First-principles data

When tetragonal intermetallic FeCuSn$_{4}$ (I4/mcm) is calculated with DFT (r2SCAN), the convex hull distance ΔE$_{hull}$ is 185 meV atom⁻¹, the cohesive energy of the solid is 3.42 eV/atom, the total DOS at the Fermi energy is 0.29 per eV per atom, the γ$_{band}$ is 4.20 mJ/(mol K²), the density is 8.16 g/cm3 and the ΔE$_{f}$ with SOC is 0.189 eV/atom. We ran DFT (r2SCAN) on orthorhombic LaTc$_{2}$C$_{2}$ (lanthanum technetium carbide) (Fddd) and found that its convex hull distance ΔE$_{hull}$ is 21 meV atom⁻¹, its cohesive energy of the solid is 6.56 eV/atom, its total DOS at the Fermi energy is 0.41 per eV per atom, its γ$_{band}$ is 4.85 mJ/(mol K²) and its density is 8.25 g/cm3. When tetragonal intermetallic ZrTiAg$_{4}$ (P4/mmm) is calculated with DFT (r2SCAN), the convex hull distance ΔE$_{hull}$ is 69 meV atom⁻¹, the cohesive energy of the solid is 3.63 eV/atom, the total DOS at the Fermi energy is 0.33 per eV per atom, the γ$_{band}$ is 4.74 mJ/(mol K²) and the density is 8.78 g/cm3. When tetragonal intermetallic CaIrPdSn$_{2}$ (P4/nmm) is calculated with DFT (r2SCAN), the convex hull distance ΔE$_{hull}$ is 23 meV atom⁻¹, the cohesive energy of the solid is 4.57 eV/atom, the total DOS at the Fermi energy is 0.50 per eV per atom, the γ$_{band}$ is 5.85 mJ/(mol K²), the density is 8.68 g/cm3 and the ΔE$_{f}$ with SOC is -0.597 eV/atom.